First-principles data

A N-for-Se substitution (NSe) in Be2Se3Zn [Cc, No. 9] was studied in the study of a defect (r²SCAN, against HSE06's band edges), where its formation energy of the defect with the Fermi level at mid-gap, under growth conditions that favour it equals 1.33 eV.
Within hybrid DFT (HSE06), Tb on Cu's site in CuSbS3 [R-3] (remark: further charges may be stable; 4f levels left out) is found to have an E(2+/+) - E_VBM of 0.83 eV, an E_CBM - E(2+/+) of 0.04 eV, an E(+/0) - E_VBM of 0.87 eV and an E_CBM - E(+/0) of 0.00 eV.
B in an interstitial position (B_i) in AgPt8 [P-31m, No. 162] was studied in DFT (r2SCAN), where its binding energy of an extra boron atom to the host lattice equals 0.76 eV, its relaxation volume Ω_rel of an interstitial boron atom equals 9.4 Å3 and its change in the cell's net magnetic moment due to a single boron interstitial equals 0.00 μB.
Within DFT (r2SCAN), Ga3Ge2NiSc3 [P-62m, No. 189] is found to have a heat of formation of -0.73 eV/atom.
Fm-3m Co2FeAl(110) on Fd-3m Mg2GeO4(110) was studied in r²SCAN+rVV10, where its closest atomic contact across the interface equals 1.83 angstrom.
half-Heusler LiSbZn (at 300 K) was studied in DFT (r2SCAN), where its κL equals 5.7 W/m·K, its isotopically pure lattice thermal conductivity equals 5.8 W/m·K, its phonon thermal conductivity for a grain size of 100 nm equals 4.1 W/m·K, its phonon thermal diffusivity Dph equals 3.2 mm²/s, its isochoric volumetric heat capacity equals 1.81 MJ/(m³ K) and its heat-capacity-weighted mean anharmonic linewidth relative to frequency (%) equals 1.8.
Within r²SCAN+U, O5SiSrV [C2/c, No. 15] is found to have a density-of-states mass of conduction electrons of 7.1 m₀, an effective density of states in the conduction band at 300 K of 4.7e+20 per cm³, a separation between the lowest conduction band and the next one of the same spin of 0.00 eV, a hole effective mass of 5.1 m₀, a DOS effective mass m*_DOS (holes) of 6.0 m₀ and an effective DOS Nv (T = 300 K) of 3.7e+20 per cm³.
Within DFT (r2SCAN), Hf3Ni12Sn [P4/mmm, No. 123] is found to have a hafnium 5d density of states at the Fermi energy per eV per hafnium atom of 0.049, a nickel 3d density of states at the Fermi energy per eV per nickel atom of 0.073, a tin 5s density of states at the Fermi energy per eV per tin atom of 0.015 and a tin 5p density of states at the Fermi energy per eV per tin atom of 0.22.
Within DFT (r2SCAN), GaO24P6Sb3 [R3, No. 146] (remark: signs depend on the cell's orientation) is found to have a r33 (electronic contribution) of 0.06 pm/V, a r22 (electronic contribution) of 0.01 pm/V, a r51 (electronic contribution) of 0.03 pm/V, a r11 (electronic contribution) of -0.03 pm/V, a r13 (electronic contribution) of 0.03 pm/V and a r41 (electronic contribution) of 0.00 pm/V.
Interstitial He in Ca2Sc8Pt9 [I4/mmm] was studied in DFT (r2SCAN), where its binding energy of an extra helium atom to the host lattice equals -1.15 eV, its relaxation volume Ω_rel of an interstitial helium atom equals 5.4 Å3 and its change in the cell's net magnetic moment due to a single helium interstitial equals 0.00 μB.
Within DFT (r2SCAN), La3Ni8Ga [R3m] is found to have an imaginary part of the interband dielectric function at 3 eV of 18 and an imaginary part of the interband dielectric function at 5 eV of 9.8.
B3MoTa [Cmcm, No. 63] was studied in DFT (r2SCAN), where its average Bader charge of Ta equals 1.58 e, its average Bader charge of Mo equals 0.74 e and its average Bader charge of B equals -0.77 e.